Zr3AlC2 MAX phase in P63/mmc; HSE06 with spin–orbit coupling; undoped carriers of each sign (300 K) 6.5e+21 per cm³; undoped carriers of each sign (600 K) 6.5e+21 per cm³; undoped carriers of each sign (900 K) 6.6e+21 per cm³
indium(III) sulfide in Imm2; r²SCAN with spin–orbit coupling; undoped carriers of each sign (900 K) 2.9e+16 per cm³
alpha-Cu2BaS2; r²SCAN with spin–orbit coupling; undoped carriers of each sign (900 K) 4.5e+16 per cm³
BaPdTe in I41md; r²SCAN with spin–orbit coupling (remark: The undoped crystal's own electrons and holes change the coefficient by 10 μV/K or more up to 10¹⁸ per cm³ at 600 K and up to 10¹⁹ at 900 K, and the second set's often at heavier doping and lower temperature too. Those values hang on the gap, and on giving electrons and holes the same relaxation time. r2SCAN usually makes a gap too narrow. HSE06 gives these bands a gap of 1.08 eV); undoped carriers of each sign (600 K) 3.3e+17 per cm³; undoped carriers of each sign (900 K) 6.1e+18 per cm³
tantalum diantimonide in C2/m; r²SCAN with spin–orbit coupling (remark: The undoped crystal's own electrons and holes change the coefficient by 10 μV/K or more up to 10²⁰ per cm³ at 300 K, up to 10²¹ at 600 K and up to 10²¹ at 900 K, and the second set's often at heavier doping and lower temperature too. Those values, of which some even have their sign reversed, hang on the overlap, and on giving electrons and holes the same relaxation time. HSE06 gives these bands no gap); undoped carriers of each sign (300 K) 2.3e+20 per cm³; undoped carriers of each sign (600 K) 2.8e+20 per cm³; undoped carriers of each sign (900 K) 3.6e+20 per cm³
IrSbP in P21/c; HSE06 with spin–orbit coupling; undoped carriers of each sign (900 K) 4.9e+16 per cm³
Ca4Te2SeS in P2/m; r²SCAN with spin–orbit coupling; undoped carriers of each sign (900 K) 3.7e+15 per cm³
TeSe3O in P1; HSE06 with spin–orbit coupling; undoped carriers of each sign (900 K) 5.3e+15 per cm³